| Formula | Space group | Case | Theory | Remark | Result |
|---|---|---|---|---|---|
| orthorhombic CaIrP | Pmc2_1, no. 26 | - | r2SCAN | - | density of states at the Fermi energy including spin-orbit interaction 0.52 per eV per atom; binding energy per atom relative to free atoms (SOC included) 5.01 eV/atom |
| rhombohedral Cs4CaZn3F12 | R-3m, no. 166 | - | HSE06 | - | calculated smallest direct gap 7.66 eV; bandgap calculated with spin–orbit coupling (SOC) 7.64 eV |
| Co4Al3Si | P4/mmm | - | r2SCAN | - | mean atomic volume 11.1 Å3/atom |
| monoclinic NaVO2 | C2/m, no. 12 | - | r2SCAN+U | - | phonon free energy at 50 K 64 meV/atom; phonon free energy at 100 K 63 meV/atom; phonon free energy at 200 K 57 meV/atom; phonon free energy at 298 K 42 meV/atom; phonon free energy at 600 K -38 meV/atom; phonon free energy at 1000 K -201 meV/atom |
| tetragonal MnCu4 | I4/m, no. 87 | - | r2SCAN | - | Drude plasma frequency 7.08 eV; root-mean-square Fermi velocity 8.59 ×10⁵ m/s; resistivity–mean free path product (ρλ) 9.20 ×10⁻¹⁶ Ω m²; minimum plasma frequency 7.07 eV; maximum plasma energy ħω_p 7.10 eV; figure of merit ρλ along the optimal transport axis 9.08 ×10⁻¹⁶ Ω m² |
| 2H-VSe2 | P63/mmc | sheet, 3 layers | r2SCAN+D3(BJ)-ATM | - | cleaving energy 0.33 J/m2 |
| triclinic C12H18Cl4N2OZn | P-1, no. 2 | - | r2SCAN+rVV10 | - | hole mass 3° off the a-axis 1.9 m0; hole effective mass m_h* at 11° from the b* axis 25 m0 |
| Al | I4/mmm | - | r2SCAN | - | average Bader charge of Al 0.00 e |
| monoclinic Li3TaO4 (lithium orthotantalate) | P2/c, no. 13 | (001) face, terminated by Li3TaO4 over Li3TaO4, from the bulk band edges | r2SCAN | - | surface electron affinity χ 1.90 eV |
| cubic Mg6TiO8 | Fm-3m, no. 225 | F incorporated on the O sublattice (F_O), site 24e, (x, y, z) = (0.23, 0, 0), μ limit with the lowest defect E_form | r2SCAN with HSE06 band edges | further charges may be stable | charge-state +1 formation energy (E_F at the VB maximum) -3.41 eV; charge-state 0 formation energy (E_F at the VB maximum) 1.24 eV |
| SrRuAlO6 | P312 | neutral Sr interstitial, 27-atom cell, from the pure elements | r2SCAN+D3(BJ) | doubtful: it includes the strain energy of another functional's geometry | formation energy -5.76 eV |
| monoclinic Bi3S4 | C2/m, no. 12 | (20-1) face, terminated by BiS over S | r2SCAN+rVV10 | - | mean in-plane tensile surface stress 0.1 N/m |
| monoclinic CoCl2·4H2O | P2_1/c, no. 14 | - | r2SCAN+U+rVV10 | - | principal component of the electric field gradient at the cobalt site 9.68 ×10²¹ V/m²; EFG asymmetry parameter η at the Co site 0.17; Co quadrupolar coupling constant C_Q (absolute value) 98.3 MHz; Co NQR frequency ν_NQR (highest line) 21.0 MHz |
| trigonal GaSnO3 | P-31m, no. 162 | - | WC | - | calculated lowest direct bandgap 1.486 eV |
| InNbO4 | C2/m | electrons | HSE06 + SOC | - | (S²σ/τ)_max at room temperature 20 ×10¹⁰ W/(m K² s); (S²σ/τ)_max at T = 600 K 35 ×10¹⁰ W/(m K² s); (S²σ/τ)_max at T = 900 K 40 ×10¹⁰ W/(m K² s) |
| monoclinic Ca2MnN2 | C2/m, no. 12 | - | HSE06 | - | calculated E_g 0.65 eV |